DFT results

r2SCAN+rVV10 predicts that RhTiTe4 [C2/m, No. 12] has a bulk modulus B of 31 GPa.